- CuFeBr2Cl2 (P1): r2SCAN+U+rVV10 unit-cell volume (Z = 1) 154.1 Å³, volume per atom 25.69 Å³
- tetragonal SrSnO3 (I4/mcm): GGA-PBEsol unit cell volume 263.8 Å³, number of atoms in the cell 20
- CsScTe2 (R-3m): r2SCAN+rVV10 conventional cell volume (hexagonal axes) 425.3 Å³, number of formula units Z 3
- InGa3P3As (P1): MACE-MPA-0 (machine-learned potential) unit cell volume 183.7 Å³, number of atoms in the cell 8
- BaSrTi2O6 (P4mm): GGA-PBEsol conventional cell volume 122.9 Å³, number of atoms in the cell 10
- La2ThC2 (P-3m1): r2SCAN+rVV10 unit cell volume (Z = 1) 122.7 Å³, volume per atom 24.54 Å³
- B4P2AsSb (Pmm2): GGA-PBEsol unit cell volume (8 atoms) 107.9 Å³
- Ga4Se2TeS3 (P1): r²SCAN conventional cell volume (10 atoms) 247.9 Å³
- Mn3F8 (P2): r2SCAN+U unit cell volume (Z = 1) 143.3 Å³
- LiAg2CuBr4 (Pmn21): r2SCAN+rVV10 unit cell volume 418.1 Å³, number of atoms in the cell 16
- AgTaI6 (C2/c): r2SCAN+rVV10 cell volume 1211 Å³, number of formula units Z 4, volume per atom 37.85 Å³
- CaMgGe2 (C2/m): r²SCAN cell volume 716.5 Å³, number of formula units Z 8
- Pt3Se8 (R-3): vdW-DF2 cell volume V (hexagonal axes, 33 atoms) 795.3 Å³
- wurtzite ZnTe (P63mc): PET-OMat-S (machine-learned potential) unit cell volume (Z = 2) 118.3 Å³
- La2CuAuZn4Ge2 (Amm2): BEEF-vdW volume of the conventional unit cell (20 atoms) 407.0 Å³
- Si3As4 (P63/m): BEEF-vdW cell volume V (Z = 2) 360.9 Å³